Within r²SCAN, Zr5TaRu6 in Immm is found to have an ε″ (interband, 0.5 eV) of 45, an ε″ (interband, 0.75 eV) of 40, an ε″ (interband, 1 eV) of 28, an ε″ (interband, 1.25 eV) of 25, an ε″ (interband, 1.5 eV) of 23 and an ε″ (interband, 2 eV) of 22.